Computed values

Within optB88-vdW, Hf3InB (Pm-3m) is found to have a volume per atom of 19 Å³/atom.
A substitutional strontium impurity at the cesium site in Cs3H5Zn (I4/mcm) (Wyck. 8h, x/a = 0.18, y/b = 0.68, z/c = 0, μ_i fixed by equilibrium with the decomposition phases) was studied in r2SCAN with HSE06 band edges, where its formation energy (E_F = E_g/2) equals 0.23 eV.
Within r2SCAN+U, Ba3FeSbO7 (I4mm) is found to have a net magnetic moment μ of 0.0 Bohr magnetons per atom.
La3S8Y5 (R-3m) was studied in r²SCAN, where its shortest Y–S bond length equals 2.75 Å and its shortest La–S bond length equals 2.91 Å.
Ag2AuC6Na3 (C2/m) was studied in MACE-MPA-0 (machine-learned potential), where its volume per atom equals 19 Å³/atom.
Within r2SCAN+rVV10, AgCl5Cs6 (C2/m) is found to have a V_zz at the Ag nucleus of -0.126 ×10²¹ V/m² and an Ag quadrupolar asymmetry parameter η_Q of 0.05.
Li3PO4 (101) [Pnma] on top of Zn2SnO4 (001) [Imma] [spinel (100)] was studied in r2SCAN+rVV10, where its separation work equals 1.23 J/m2, its minimum distance across the interface d_min equals 1.83 Å and its interface dipole (ID) equals -0.916 eV.
Within r²SCAN, the 151Eu Mössbauer spectrum of EuTa2O6 (Pnma) is found to have a Eu Mössbauer isomer shift with respect to EuF3 of -11.3 mm/s, an electric quadrupole interaction parameter eQV_zz for europium of 17.18 mm/s, a V_zz at the Eu nucleus of 13.7 ×10²¹ V/m² and a Eu quadrupolar asymmetry parameter η_Q of 0.01.
Within r2SCAN with HSE06's shift, amorphous (HfO2)0.642(Ta2O5)0.164(Al2O3)0.094(ZrO2)0.101 (remark: a learned potential made the glass) is found to have a calculated optical gap E_opt from Tauc extrapolation of 4.965 eV and a n(633 nm) of 2.056.
Within r²SCAN, the Mössbauer signal from 119Sn nuclei in O8P2SnW (C2/m) is found to have a Sn IS vs. CaSnO3 or SnO2 of 4.61 mm/s, a tin quadrupole splitting Δ of 0.75 mm/s, a V_zz at the Sn nucleus of -8.20 ×10²¹ V/m² and a Sn quadrupolar asymmetry parameter η_Q of 0.80.
Within HSE06, Cu(AsF6)2 (P-1) is found to have a calculated single-layer band gap of 4.88 eV.
Within r²SCAN, the 193Ir Mössbauer spectrum of Cs2NaIrF6 (R-3m) is found to have a mean IS (vs. metallic Ir) of -3.01 mm/s.
S on N's site in Mg2NbN3 (C2/c) (site 4e at 0 0.1 0.25) was studied in r2SCAN with HSE06 band edges (remark: further charges may be stable), where its (+/0) CTL above the VBM equals 2.12 eV.
C8H14N4NiO8 (C2/c) was studied in r2SCAN+rVV10 shifted to the HSE06 gap, where its direct absorption onset at α = 1 μm⁻¹ equals 4.81 eV, its calculated onset energy in excess of the band gap E_g equals 0.13 eV, its direct absorption onset at α = 10 μm⁻¹ equals 5.15 eV, its absorption coefficient at 589 nm from direct transitions equals 0.00 per μm and its ideal PCE at 0.5 μm absorber thickness (direct transitions only) equals 0.0 %.
The complex formed by a substitutional indium impurity at the gallium site and a substitutional arsenic impurity at the nitrogen site in GaN was studied in HSE06, where its pair binding energy (p-type limit, E_F = E_v, > 0 is attractive) equals -0.15 eV, its pair binding energy (E_F = E_v + E_g/2, > 0 is attractive) equals -0.24 eV, its pair binding energy (n-type limit, E_F = E_c, > 0 is attractive) equals -0.24 eV and its pair binding energy (neutral pair from neutral constituents, > 0 is attractive) equals -0.24 eV.
Within r2SCAN+SOC, electrons in S (P3221) is found to have a peak thermoelectric power factor per relaxation time at 300 K of 13 ×10¹⁰ W/(m K² s), a peak thermoelectric power factor per relaxation time at 600 K of 26 ×10¹⁰ W/(m K² s) and a peak thermoelectric power factor per relaxation time at 900 K of 37 ×10¹⁰ W/(m K² s).
CuGa2Hf (Cmcm) was studied in r²SCAN, where its longest Ga bond length in the first coordination shell equals 3.247 Å.
Within HSE06+BSE, CN2Zn (R-3m) (-1% strain applied along the [1-100] axis) is found to have an electron–hole binding energy of the lowest direct excitonic state of 0.473 eV and an index of refraction at 589 nm (excitons included) of 2.224.
Within r²SCAN, TaW (Cmmm) is found to have an enthalpy of formation of -0.1 eV/atom.
Within r²SCAN, Ni2RhSc3 (P4/mmm) (remark: metallic, and in good metals electrons carry most of the heat) is found to have an electron thermal conductivity k_e at 300 K (WF law) of 79 W/m-K, a B/G of 2.35, a longitudinal wave speed c_L of 5.67 km/s, a transverse sound velocity of 2.95 km/s, a Debye-averaged speed of sound of 3.31 km/s, a Debye temperature θ_D of 391 K and a glass limit of κ_lat of 1.0 W/m-K.
NiPSe3 (C2/m) was studied in r2SCAN+rVV10, where its intralayer electron effective mass equals 1.5 mₑ, its electron effective mass for density of states calculations equals 2.4 mₑ, its conduction band effective density of states N_c at 300 K equals 9.2e+19 cm^-3, its E(next same-spin CB) − E(lowest CB) equals 0.06 eV, its hole effective mass m_h* equals 1.5 mₑ and its in-plane hole effective mass m*_h,∥ equals 1.5 mₑ.
LaMgZn10 (Pmmm) was studied in r²SCAN, where its V_zz at the La nucleus equals -2.13 ×10²¹ V/m², its La quadrupolar asymmetry parameter η_Q equals 0.23, its magnitude of C_Q(La) equals 10.6 MHz, its highest La NQR frequency equals 2.27 MHz, its V_zz at the Mg nucleus equals 1.20 ×10²¹ V/m² and its Mg quadrupolar asymmetry parameter η_Q equals 0.23.
Within r2SCAN+rVV10, AsBrCd2 (I-42d) is found to have a Cd 4d electron count per atom (filled states) of 10, a band center ε_4d − E_VBM of occupied Cd states of -7.99 eV, an As 4s electron count per atom (filled states) of 1.8, a band center ε_4s − E_VBM of occupied As states of -9.85 eV, an As 4p electron count per atom (filled states) of 4.6 and a band center ε_4p − E_VBM of occupied As states of -1.28 eV.
AgAlCd2S4 (I-42m) was studied in r²SCAN, where its electron effective mass for density of states calculations equals 0.21 mₑ, its conduction band effective density of states N_c at 300 K equals 2.4e+18 cm^-3, its E_CB2 − E_CB1 equals 1.66 eV, its hole effective mass m_h* equals 2.2 mₑ, its hole DOS effective mass equals 5.4 mₑ and its VB effective density of states at 300 K equals 3.2e+20 cm^-3.